Calculated properties

| Formula | Space group | Case | Method | Cubic anharmonic force as a percentage of the harmonic force at classical thermal displacements | 4ph percentage of the scattering rate of heat-carrying modes | Percent of lattice heat conduction due to interband phonon tunneling |
|---|---|---|---|---|---|---|
| 6H-perovskite Ba3ZnSb2O9 | - | T = 600 K | r2SCAN meta-GGA | 23 | 32 | 46 |
| Cu2SiSe2S | Cmc21 | at 300 K | r2SCAN meta-GGA | 22 | 13 | 3 |